formula & space group & case & functional & remark & computed energy gap [eV] \\
\hline
Y2HfNiCu2Al3 & Amm2 & - & HSE06 hybrid DFT & - & 0.00 \\
hexagonal Te$_2$Se & P6$_3$/mmc, #194 & - & r2SCAN+rVV10 & - & 0.00 \\
hexagonal HfZrSbN & P-6m2, #187 & - & r2SCAN-L & - & 0.00 \\
rhombohedral Hf$_3$MnFe$_8$ & R3m, #160 & - & r2SCAN meta-GGA & - & 0.00 \\
SrPd3Au2 & P6/mmm & - & HSE06 hybrid DFT & - & 0.00 \\
orthorhombic Ni$_3$B$_2$ & Immm, #71 & under uniaxial strain of -2% in the [001] direction & MS-PBEl & - & 0.00 \\
monoclinic La$_2$ICl$_5$ & Pm, #6 & - & HSE06 hybrid DFT & - & 4.69 \\
monoclinic Al$_4$SSe$_5$ & C2/m, #12 & - & HSE06 hybrid DFT & - & 0.95 \\
cubic SnNiSb & F-43m, #216 & - & HSE06 hybrid DFT & - & 0.00 \\
tetragonal thorium(IV) chloride & I4$_1$/amd, #141 & - & HSE06 hybrid DFT & - & 5.32 \\
orthorhombic germanium tetrahydride & P2$_1$2$_1$2$_1$, #19 & - & HSE06 hybrid DFT & - & 7.22 \\
trigonal Hf$_2$TiSiC$_4$ & P3m1, #156 & ordered P3m1 structure with 10% unlike-atom pairs & evGW0@r2SCAN & - & 1.19 \\
orthorhombic C$_{10}$H$_{10}$AgBF$_4$N$_4$S & P2$_1$2$_1$2, #18 & - & HSE06 hybrid DFT & - & 3.97 \\
rhombohedral SrIn$_2$SnO$_6$ & R3, #146 & same cell size and shape as CaIn$_2$SnO$_6$ & r2SCAN+D3(BJ) & - & 2.30 \\
orthorhombic BaSrLaNbO$_6$ & P222, #16 & - & HSE06 hybrid DFT & - & 4.65 \\
CsTbP4O12 & P21 & - & HSE06 hybrid DFT & 4f levels left out & 7.22 \\